Computed values

r²SCAN run on La4RhZn3 in P4/mmm finished: calculated band gap = 0.0 eV
HSE06 run on BaCa(OH)2Cl2 in P3m1 finished: calculated band gap = 6.5 eV
HSE06 run on BiSb5 in Cc finished: calculated band gap = 0.0 eV
r²SCAN run on Ti3RuZn2 in P4/mmm, (101) surface, 8.8 Å film finished: calculated band gap = 0.0 eV
MS0 run on HfZr3O8 in Pmm2 finished: calculated band gap = 4.9 eV
r²SCAN run on K2BiRuO6 in Fm-3m, on the lattice of K2NbRuO6 finished: calculated band gap = 0.0 eV
r2SCAN+U run on Mn2FeTaO6 in R3 finished: calculated band gap = 1.9 eV
evGW@r2SCAN run on ordered Mg0.75Zn0.25O in Cmmm finished: calculated band gap = 6.9 eV
r²SCAN run on Pd5ZnAs in P4/mmm, on the lattice of Pd5ZnP finished: calculated band gap = 0.0 eV
HSE06 run on K2MnCl5 in I4mm finished: calculated band gap = 1.8 eV
r²SCAN run on Ti3IrPd2 in P4/mmm finished: calculated band gap = 0.0 eV
rMS-RPBEl run on SrFeCoP2 in I-4m2 finished: calculated band gap = 0.0 eV
HSE06 run on PbGaBrCl2 in P21/m finished: calculated band gap = 3.7 eV
vdW-DF3-opt2 run on TiRh2Sn in I4/mmm finished: calculated band gap = 0.0 eV
HSE06 run on CdMn2SnO6 in R3 finished: calculated band gap = 1.6 eV
HSE06 run on Rb3Ta2NCl10 in I4/mmm finished: calculated band gap = 3.9 eV